r2SCAN run on CoAl₂Cr₃S₈ (R3m) finished: computed energy gap = 0.69 eV
HSE06 run on C₁₅H₁₀BrClO (P-1) finished: computed energy gap = 2.89 eV
HSE06 run on TlBiF₆ (P-31c) finished: computed energy gap = 3.94 eV
r2SCAN run on Au2In3Al (P-4m2) finished: computed energy gap = 0.00 eV